Within HSE06, a tin antisite on the gallium site in MgGa<sub>2</sub>SnAs<sub>4</sub> [I-42m, No. 121] is found to have an E(+/0) - E<sub>VBM</sub> of 1.17 eV and an E<sub>CBM</sub> - E(+/0) of 0.00 eV.

A bromine-for-sulfur substitution in Tl<sub>3</sub>SbS<sub>3</sub> [R3m, No. 160] was studied in DD-RSH-CAM (remark: further charges may be stable), where its E(+/0) - E<sub>VBM</sub> equals 1.62 eV and its E<sub>CBM</sub> - E(+/0) equals 0.36 eV.

Hydrogen in an interstitial position in Mg<sub>3</sub>ZnS<sub>4</sub> [P-43m, No. 215] was studied in HSE06, where its E(+/-) - E<sub>VBM</sub> equals 2.52 eV and its E<sub>CBM</sub> - E(+/-) equals 1.58 eV.

O vacancy in BaLa2PtO5 [P4/mbm] (site 2b at 0 0 0.5) was studied in DD-RSH-CAM (remark: further charges may be stable), where its E(2+/0) - E<sub>VBM</sub> equals 2.37 eV and its E<sub>CBM</sub> - E(2+/0) equals 2.22 eV.

Within HSE06, a nitrogen-for-oxygen substitution in Y<sub>2</sub>MoO<sub>3</sub>(SeO<sub>3</sub>)<sub>3</sub> [P-1, No. 2] (site 2i at 0.08 0.6 0.38) is found to have an E(+/0) - E<sub>VBM</sub> of 1.69 eV, an E<sub>CBM</sub> - E(+/0) of 2.50 eV, an E(0/-) - E<sub>VBM</sub> of 1.99 eV and an E<sub>CBM</sub> - E(0/-) of 2.19 eV.

Within r2SCAN+rVV10 with HSE06 band edges, a potassium-for-barium substitution in Ba<sub>5</sub>Se<sub>4</sub>S [Immm, No. 71] (site 2a at 0 0 0) (remark: further charges may be stable) is found to have an E(0/-) - E<sub>VBM</sub> of 0.34 eV and an E<sub>CBM</sub> - E(0/-) of 2.50 eV.

Hydrogen in an interstitial position in sinoite (Si<sub>2</sub>N<sub>2</sub>O) was studied in r²SCAN, where its E(+/-) - E<sub>VBM</sub> equals 3.11 eV.

Within DD-RSH-CAM, Hg on S's site in MgHgS2 [P3m1] (site 1a at 0 0 0.63) is found to have an E(2+/0) - E<sub>VBM</sub> of 1.93 eV and an E<sub>CBM</sub> - E(2+/0) of 0.38 eV.

A fluorine-for-sulfur substitution in chalcopyrite CuAlS<sub>2</sub> was studied in HSE06, where its E(+/-) - E<sub>VBM</sub> equals 2.14 eV and its E<sub>CBM</sub> - E(+/-) equals 1.02 eV.

Within HSE06, F on O's site next to N on O's site in wurtzite ZnO [P63mc] (remark: F_O–N_O(+5) has rearranged away from the named sites; F_O–N_O(+5) may not be converged) is found to have an E(5+/+) - E<sub>VBM</sub> of 0.01 eV and an E<sub>CBM</sub> - E(5+/+) of 2.52 eV.

Tb on Li's site in Li4WO5 [P-1] (site 2i at 0.07 0.19 0.7) was studied in DD-RSH-CAM (remark: 4f levels left out), where its E(2+/+) - E<sub>VBM</sub> equals 4.74 eV, its E<sub>CBM</sub> - E(2+/+) equals 1.90 eV, its E(+/0) - E<sub>VBM</sub> equals 4.87 eV, its E<sub>CBM</sub> - E(+/0) equals 1.77 eV, its E(0/2-) - E<sub>VBM</sub> equals 5.06 eV and its E<sub>CBM</sub> - E(0/2-) equals 1.58 eV.

Within HSE06, a tantalum antisite on the gallium site in Sr<sub>2</sub>GaTaO<sub>6</sub> [I4/m, No. 87] is found to have an E(2+/+) - E<sub>VBM</sub> of 4.60 eV, an E<sub>CBM</sub> - E(2+/+) of 1.06 eV, an E(+/0) - E<sub>VBM</sub> of 4.83 eV, an E<sub>CBM</sub> - E(+/0) of 0.83 eV, an E(0/-) - E<sub>VBM</sub> of 5.04 eV and an E<sub>CBM</sub> - E(0/-) of 0.63 eV.

Interstitial Ti in TiSnO4 [I41md] was studied in r2SCAN with HSE06 band edges (remark: further charges may be stable), where its E(4+/3+) - E<sub>VBM</sub> equals 2.83 eV.

A carbon-for-oxygen substitution in BaSn<sub>2</sub>O<sub>2</sub>(OH)<sub>2</sub> [P2<sub>1</sub>/m, No. 11] (site 2e at 0.79 0.25 0.71) was studied in HSE06, where its E(2+/0) - E<sub>VBM</sub> equals 0.76 eV, its E<sub>CBM</sub> - E(2+/0) equals 1.89 eV, its E(0/2-) - E<sub>VBM</sub> equals 2.56 eV and its E<sub>CBM</sub> - E(0/2-) equals 0.09 eV.

O vacancy in Ca4Bi2O [I4/mmm] was studied in DD-RSH-CAM (remark: further charges may be stable), where its E(+/0) - E<sub>VBM</sub> equals 0.87 eV and its E<sub>CBM</sub> - E(+/0) equals 0.67 eV.

Within HSE06, interstitial Zn in 2H-MoS2 [P63/mmc] (remark: further charges may be stable) is found to have an E(2+/+) - E<sub>VBM</sub> of 0.61 eV, an E<sub>CBM</sub> - E(2+/+) of 0.85 eV, an E(+/0) - E<sub>VBM</sub> of 0.94 eV and an E<sub>CBM</sub> - E(+/0) of 0.52 eV.

Interstitial P in Ga4AsP3 [P-43m] was studied in r2SCAN with HSE06 band edges, where its E(+/0) - E<sub>VBM</sub> equals 0.62 eV, its E<sub>CBM</sub> - E(+/0) equals 1.32 eV, its E(0/-) - E<sub>VBM</sub> equals 1.03 eV and its E<sub>CBM</sub> - E(0/-) equals 0.92 eV.

Within HSE06, a manganese-for-magnesium substitution in B3 MgS is found to have an E(+/0) - E<sub>VBM</sub> of 0.32 eV and an E<sub>CBM</sub> - E(+/0) of 4.21 eV.

Within HSE06, a nitrogen-for-oxygen substitution in Sc<sub>2</sub>(SeO<sub>3</sub>)<sub>3</sub> [P6<sub>3</sub>/m, No. 176] (site 6h at 0.13 0.51 0.25) is found to have an E(+/0) - E<sub>VBM</sub> of 0.78 eV, an E<sub>CBM</sub> - E(+/0) of 4.93 eV, an E(0/-) - E<sub>VBM</sub> of 2.55 eV and an E<sub>CBM</sub> - E(0/-) of 3.16 eV.

Within r2SCAN with HSE06 band edges, a fluorine-for-oxygen substitution in BaGa<sub>2</sub>Si<sub>2</sub>O<sub>8</sub> [C2/c, No. 15] (site 8f at 0.14 0.05 0.4) is found to have an E(+/-) - E<sub>VBM</sub> of 4.53 eV and an E<sub>CBM</sub> - E(+/-) of 1.47 eV.

Within r2SCAN with HSE06 band edges, a missing oxygen atom in Ca<sub>2</sub>Pt<sub>3</sub>O<sub>8</sub> [R-3m, No. 166] (site 6c at 0 0 0.1) (remark: further charges may be stable) is found to have an E(0/-) - E<sub>VBM</sub> of 1.63 eV, an E<sub>CBM</sub> - E(0/-) of 1.28 eV, an E(-/2-) - E<sub>VBM</sub> of 2.05 eV and an E<sub>CBM</sub> - E(-/2-) of 0.87 eV.

Within HSE06, a missing fluorine atom in Ba<sub>2</sub>InO<sub>3</sub>F [P4/nmm, No. 129] (remark: further charges may be stable) is found to have an E(+/0) - E<sub>VBM</sub> of 2.72 eV, an E<sub>CBM</sub> - E(+/0) of 0.90 eV, an E(0/-) - E<sub>VBM</sub> of 3.26 eV and an E<sub>CBM</sub> - E(0/-) of 0.36 eV.

Mg on Sc's site next to a vacancy of O in cubic Sc2O3 [Ia-3] was studied in PBE0 (remark: at or just beyond a band edge in HSE06), where its E(-/2-) - E<sub>VBM</sub> equals 6.12 eV and its E<sub>CBM</sub> - E(-/2-) equals 0.33 eV.

Within HSE06, interstitial Zr in Zr3SiO8 [I-42m] (remark: further charges may be stable) is found to have an E(+/0) - E<sub>VBM</sub> of 4.97 eV and an E<sub>CBM</sub> - E(+/0) of 0.69 eV.

Within PBE0, the complex formed by a strontium-for-hafnium substitution and a scandium-for-hafnium substitution in HfZrO<sub>4</sub> [Pc, No. 7] (an ordered alloy) (remark: the host may rearrange around Sc_Hf–Sr_Hf(+2); the host may rearrange around Sc_Hf–Sr_Hf(+1)) is found to have an E(2+/+) - E<sub>VBM</sub> of 0.78 eV.

Al on Zr's site next to Sr on Zr's site in monoclinic ZrO2 [P21/c] was studied in PBE0 (remark: the host may rearrange around Al_Zr–Sr_Zr(0); the host may rearrange around Al_Zr–Sr_Zr(-1)), where its E(0/-) - E<sub>VBM</sub> equals 1.00 eV.

A selenium antisite on the zinc site in CdZnSe<sub>2</sub> [Cm, No. 8] (site 2a at 0.75 0 0.24) was studied in r2SCAN+rVV10 with HSE06 band edges (remark: further charges may be stable), where its E(2+/+) - E<sub>VBM</sub> equals 0.07 eV, its E<sub>CBM</sub> - E(2+/+) equals 1.78 eV, its E(+/0) - E<sub>VBM</sub> equals 0.53 eV, its E<sub>CBM</sub> - E(+/0) equals 1.32 eV, its E(0/2-) - E<sub>VBM</sub> equals 1.52 eV and its E<sub>CBM</sub> - E(0/2-) equals 0.33 eV.

Within r2SCAN with HSE06 band edges, Hf on Ca's site in Ca2Al2Hf2O9 [Pbcn] is found to have an E(-/2-) - E<sub>VBM</sub> of 6.58 eV.

A fluorine-for-oxygen substitution in BaZn<sub>2</sub>(PO<sub>4</sub>)<sub>2</sub> [P2<sub>1</sub>/c, No. 14] (site 4e at 0.44 0.65 0.62) was studied in HSE06, where its E(+/-) - E<sub>VBM</sub> equals 4.16 eV and its E<sub>CBM</sub> - E(+/-) equals 1.95 eV.

Within HSE06, interstitial Te in AgCuAl2Te4 [I-4] is found to have an E(+/0) - E<sub>VBM</sub> of 0.13 eV, an E<sub>CBM</sub> - E(+/0) of 1.99 eV, an E(0/2-) - E<sub>VBM</sub> of 1.95 eV and an E<sub>CBM</sub> - E(0/2-) of 0.17 eV.

A manganese-for-copper substitution in La<sub>2</sub>Cu<sub>2</sub>O<sub>2</sub>TeS [P4mm, No. 99] was studied in DD-RSH-CAM, where its E(+/0) - E<sub>VBM</sub> equals 2.15 eV and its E<sub>CBM</sub> - E(+/0) equals 0.43 eV.

Within HSE06, a potassium-for-barium substitution in Ba<sub>2</sub>GeO<sub>4</sub> [P2<sub>1</sub>/c, No. 14] (site 4e at 0.32 0.66 0.58) is found to have an E(+/0) - E<sub>VBM</sub> of 0.62 eV, an E<sub>CBM</sub> - E(+/0) of 5.21 eV, an E(0/-) - E<sub>VBM</sub> of 0.88 eV and an E<sub>CBM</sub> - E(0/-) of 4.94 eV.